Simulation summary

Calculations on Ag1 As4 Ba2 Li3 Sr2 (Imm2) with DFT (PBEsol) yield a K0 of 44 GPa. Calculations on Cs1 I6 La1 Tl2 (R3) with r2SCAN+rVV10 yield a calculated minimum direct energy gap of 3.03 eV and a calculated E_gap with SO coupling of 2.80 eV. Calculations on H2 O6 Se2 Sr1 (P-1) with r2SCAN+rVV10 shifted to the HSE06 gap yield a refractive index n for 589 nm light polarised at 14° to the c axis of 1.70, a 589 nm refractive index along an indicatrix axis inclined at 42° to a of 1.81 and a refractive index n at 30° from [010] (λ = 589 nm) of 1.85. With r2SCAN meta-GGA, we obtain for interstitial Cl in amorphous MgAl2O4 (mean over sites) (remark: the same calculation in HSE06 failed its lab check; a learned potential made the glass) a (+1/0) thermodynamic transition level above the valence band edge of 0.48 eV, a (0/−1) thermodynamic transition level above the valence band edge of 0.47 eV and a (+1/−1) thermodynamic transition level above the valence band edge of 0.48 eV. With HSE06+D3, we obtain for GeIBr2 (C2/m) a minimum first-shell distance around Ge of 2.295 Å and a longest Ge bond length in the first coordination shell of 2.493 Å. Calculations on Si_Ga substitutional defect at the interface between Pt(311) and GaN(10-10) (2.02×10¹⁴/cm²) with HSE06 hybrid DFT (remark: the reference site may not be converged; a lone dopant may differ; an idealized interface; the same calculation in r2SCAN failed its lab check on Si and Ge) yield an E_seg (relative to bulk GaN) of -2.00 eV. Calculations on scrutinyite (PbO2) with HSE12 yield a calculated band gap of 0.46 eV. In experiments on PbO2 (β, P42/mnm), the optical gap is 1.7 eV. Calculations on Hf4 N3 S1 (P63/mmc) with r2SCAN meta-GGA yield an absorption cross section per particle volume (C_abs/V) for a small sphere immersed in water, 400 to 700 nm of 20 μm²/μm³ and an absorption cross section per particle volume (C_abs/V) for a small sphere immersed in water, 700 to 1350 nm of 3.4 μm²/μm³. With r2SCAN+SOC, we obtain for free holes in alpha-Al4SiC4 a Seebeck coefficient S at T = 900 K and doping concentration 1e+18 cm⁻³ of 764 μV K⁻¹, a Seebeck coefficient S at T = 900 K and doping concentration 1e+19 cm⁻³ of 572 μV K⁻¹, a Seebeck coefficient S at T = 900 K and doping concentration 1e+20 cm⁻³ of 373 μV K⁻¹ and a Seebeck coefficient S at T = 900 K and doping concentration 1e+21 cm⁻³ of 172 μV K⁻¹. Calculations on CaBiO3 (R3) with r2SCAN meta-GGA yield a K0 of 115 GPa. Calculations on SrLaMnSbO6 (Pc) with r2SCAN+U (remark: without LO-TO splitting) yield a highest Γ-point phonon frequency of 663 cm⁻¹. Calculations on CdGePAs (I212121) with LC-ωPBE yield a calculated smallest valence-to-conduction band gap at the same k-point of 5.495 eV. Calculations on Co8 Mn1 (I4/mmm) with r2SCAN meta-GGA yield a shear modulus G of 81 GPa and a Young's modulus (Y) of 214 GPa. With r2SCAN+rVV10, we obtain for Bi4 Ca3 In2 (Pnnm) a density of states at the Fermi energy of 0.028 per eV per atom. With r2SCAN with HSE06's shift, we obtain for amorphous Se53Sb21In20Ge6 (remark: a learned potential made the glass; this method failed a lab check: Tauc gap, between like materials) a calculated E_Tauc of 1.029 eV. Calculations on Pnma GeS(100) on Pnma AlO2H(100) with r2SCAN+rVV10 with HSE06 band edges yield a valence band step from the substrate to the film of 2.56 eV and a conduction band step from the substrate to the film of -3.60 eV. With PET-OMat-S+D3(BJ) (machine-learned potential), we obtain for MgZnAsI (R-3m) a K0 of 29 GPa. With DFT (PBEsol), we obtain for ordered Y2In1.5Ga0.5Se (Pm) (+0.8% strain applied along the [010] axis) a lowest optical phonon frequency at Γ (imaginary shown as negative) of 50.76 cm⁻¹. With r2SCAN+rVV10, we obtain for amorphous Al2O3-Ta2O5-HfO2-La2O3 (molar ratio 25.2:21.1:37.4:16.3) (remark: a learned potential made the glass) a specific heat capacity in the harmonic approximation at 100 K of 0.142 J/g·K, a specific heat capacity in the harmonic approximation at 150 K of 0.211 J/g·K, a specific heat capacity in the harmonic approximation at 200 K of 0.266 J/g·K, a specific heat capacity in the harmonic approximation at 250 K of 0.309 J/g·K, a specific heat capacity in the harmonic approximation at 300 K of 0.341 J/g·K and a specific heat capacity in the harmonic approximation at 400 K of 0.383 J/g·K. Calculations on C6H18N8O6Te2 (P-1) with r2SCAN+D3(BJ) yield a calculated smallest valence-to-conduction band gap at the same k-point of 2.424 eV. With r2SCAN+U+rVV10 shifted to the HSE06 gap, we obtain for Br3 Cr1 H9 N3 (P-1) a 589 nm refractive index along an indicatrix axis inclined at 30° to a of 1.85, a refractive index n for 589 nm light polarised at 31° to the c axis of 1.87 and a refractive index n at 13° from [010] (λ = 589 nm) of 1.87. Calculations on Bi1 Cr1 O8 P2 (P-3m1) with r2SCAN+U yield a volume of 12.3 Å^3/atom. With r2SCAN shifted to the HSE06 gap, we obtain for Pb2Pa2S7 (Imm2) an a-axis refractive index at 589 nm of 4.26, an index of refraction along b at a wavelength of 589 nm of 4.29 and a refractive index n in the crystallographic c direction at λ = 589 nm of 3.93. With SevenNet-0 (machine-learned potential), we obtain for CaIrPtSiGe (P21/m) (2 + 2 superlattice) a K0 of 123 GPa.